Computed values

With DFT-HSE06, we obtain for trigonal barium palladium bismuth oxide (BaPdBiO6) (space group P312, trigonal) a volume of the unit cell (9 atoms) of 145.1 Å³. With DFT-r2SCAN, we obtain for scheelite-type scandium orthovanadate (space group I41/a, tetragonal) a cell volume V (24 atoms) of 249.8 Å³. Calculations on monoclinic lanthanum yttriate (LaYO3) (space group C2/m, monoclinic) with PET-OMat-S (machine-learned potential) yield a unit cell volume of 305.3 Å³, a number of atoms in the cell of 20 and a volume per atom of 15.27 Å³. With DFT-r2SCAN, we obtain for hexagonal gold indium sulfide (AuInS2) (space group P63/mmc, hexagonal) a unit cell volume of 190.6 Å³ and a number of atoms in the cell of 8. Calculations on trigonal Hf2Zr2CN3 (space group P3m1, trigonal) with MACE-MPA-0 (machine-learned potential) yield a unit cell volume (8 atoms) of 97.95 Å³ and a volume per atom of 12.24 Å³. Calculations on cubic intermetallic HfScIr2 (space group Fm-3m, cubic) with AM05 yield a volume of the conventional unit cell (Z = 4) of 266.0 Å³. Calculations on rhombohedral Ir4BiAs3S4 (space group R3, rhombohedral) with DFT-r2SCAN yield a unit cell volume (hexagonal axes) of 621.0 Å³ and a number of formula units Z of 3. Calculations on orthorhombic lithium cadmium niobium oxide (LiCdNbO4) (space group Cmcm, orthorhombic) with DFT-r2SCAN yield a cell volume of 369.0 Å³ and a number of formula units Z of 4. With DFT-PBEsol, we obtain for cubic ordered InP0.75Sb0.25 (space group P-43m, cubic) a volume of the conventional unit cell (8 atoms) of 220.5 Å³. With r2SCANh, we obtain for rhombohedral yttrium iridium aluminum hydride (Y2IrAlH12) (space group R3m, rhombohedral) a volume of the unit cell (hexagonal axes) of 471.8 Å³ and a number of formula units Z of 3. Calculations on tetragonal intermetallic Ta2Pd (space group P4/nmm, tetragonal) with vdW-DF3-opt2 yield a unit cell volume of 101.2 Å³ and a number of atoms in the cell of 6. Calculations on monoclinic ThGeF8 (space group Cm, monoclinic) with r2SCAN+rVV10 yield a unit cell volume (Z = 4) of 595.2 Å³ and a volume per atom of 14.88 Å³. With DFT-PBEsol, we obtain for In5AlN6 (space group Cm) a cell volume (24 atoms) of 349.6 Å³. With rev-vdW-DF2, we obtain for rhombohedral (AsBr3)(BrCl)3 (space group R3, rhombohedral) a unit cell volume (hexagonal axes, 30 atoms) of 951.6 Å³ and a volume per atom of 31.72 Å³. With revTPSS, we obtain for cubic barium zirconium lead oxide (Ba2ZrPbO6) (space group Fm-3m, cubic) a conventional cell volume of 619.5 Å³ and a number of formula units Z of 4. With DFT-PBE, we obtain for magnesite (MgCO3) (space group R-3c) a unit cell volume (hexagonal axes) of 289.0 Å³ and a number of formula units Z of 6. With r2SCAN+rVV10, we obtain for monoclinic gold phosphide (Au2P3) (space group C2/m, monoclinic) a unit cell volume of 378.6 Å³, a number of atoms in the cell of 20 and a volume per atom of 18.93 Å³. With DFT-r2SCAN, we obtain for hexagonal magnesium mercury oxide (Mg3HgO4) (space group P-6m2, hexagonal) a volume of the conventional unit cell of 103.7 Å³ and a number of formula units Z of 1. Calculations on monoclinic scandium indium yttrium nitride (Sc2InYN4) (space group P2/m, monoclinic) with PET-OMat-S (machine-learned potential) yield a volume of the unit cell (Z = 1) of 101.7 Å³ and a volume per atom of 12.71 Å³. Calculations on L12 ZrRh3 (space group Pm-3m) with DFT (LDA) yield a volume of the unit cell of 58.24 Å³, a number of formula units Z of 1 and a volume per atom of 14.56 Å³. With vdW-DF-cx, we obtain for orthorhombic silicon(II) sulfide (SiS) (space group Cmcm, orthorhombic) a unit-cell volume of 176.6 Å³ and a number of formula units Z of 4. Calculations on orthorhombic ordered GeCdSe0.5Te1.5 (space group Pmmm, orthorhombic) with DFT-PBEsol yield a unit-cell volume of 203.0 Å³ and a number of atoms in the cell of 8. Calculations on LiInTe2 (space group R3m) with DFT-PBEsol yield a unit cell volume (hexagonal axes) of 381.8 Å³ and a number of atoms in the cell of 12. Calculations on bridgmanite (magnesium metasilicate) (space group Pnma, orthorhombic) with DFT (LDA) yield a volume of the unit cell of 160.9 Å³ and a number of atoms in the cell of 20. Calculations on CaAu8Zn2 (space group C2/m) with DFT-r2SCAN yield a unit cell volume (22 atoms) of 389.8 Å³. With SevenNet-l3i5 (machine-learned potential), we obtain for trigonal indium gallium aluminum arsenide (In2Ga3AlAs6) (space group P3m1, trigonal) a conventional cell volume of 308.8 Å³ and a number of atoms in the cell of 12. With PET-MAD-S 1.6 (machine-learned potential), we obtain for trigonal scandium indium aluminum oxide (ScInAl2O6) (space group P-3m1, trigonal) a conventional cell volume (Z = 1) of 106.1 Å³. Calculations on orthorhombic gold tin antimonide (AuSn2Sb2) (space group C222, orthorhombic) with r2SCAN+D3(BJ) yield a unit cell volume of 516.6 Å³ and a number of atoms in the cell of 20. Calculations on tetragonal scandium oxide (Sc2O) (space group I41/amd, tetragonal) with DFT-r2SCAN yield a conventional cell volume (12 atoms) of 186.1 Å³ and a volume per atom of 15.50 Å³. Calculations on orthorhombic MoSb2O6 (space group Fmm2, orthorhombic) with r2SCAN+U yield a cell volume (Z = 4) of 521.3 Å³ and a volume per atom of 14.48 Å³. Calculations on orthorhombic palladium nickel boride (PdNi2B) (space group Cmcm, orthorhombic) with DFT-r2SCAN yield a volume of the conventional unit cell of 164.2 Å³ and a number of atoms in the cell of 16. With DFT-PBE, we obtain for tetragonal SnSb2S2Te2 (space group I-4m2, tetragonal) a volume of the conventional unit cell (Z = 2) of 405.1 Å³.